Computed values

ordered ZnS0.25Se0.5Te0.25 in Pmm2 by PBEsol+U → cell volume (8 atoms) 176.2 Å³
HfN3VZr in P3m1 by PET-OMat-S (machine-learned potential) → cell volume V 65.79 Å³, number of formula units Z 1
F6MgPd in R-3 by r2SCAN → volume of the unit cell (hexagonal axes) 287.5 Å³, number of atoms in the cell 24, volume per atom 11.98 Å³
CdMg2Se3 in Cc by SevenNet-0 (machine-learned potential) → cell volume 669.3 Å³, number of atoms in the cell 24
AsIn3P2 in I-4m2 by r2SCAN → cell volume V (Z = 2) 319.5 Å³
ScTi2Nb3Mo3Ga3 in Cmm2 by r2SCAN → unit cell volume 397.0 Å³, number of atoms in the cell 24
Ag2O3 in Fdd2 by SevenNet-l3i5 (machine-learned potential) → cell volume 533.3 Å³, number of formula units Z 8, volume per atom 13.33 Å³
K2CdSiS4 in I-42m by r2SCAN → cell volume V 447.1 Å³, number of atoms in the cell 16
RuTa4TiW4 in P-1 by PBEsol → cell volume V (10 atoms) 161.3 Å³, volume per atom 16.13 Å³
LiPd2Sb in Fm-3m by PBE → unit cell volume 258.6 Å³, number of atoms in the cell 16
Mn13Si2 in P-1 by r2SCAN → volume of the unit cell (Z = 1) 196.8 Å³
TiRu3 in Pm-3m by HSE06 → unit-cell volume 55.02 Å³, number of atoms in the cell 4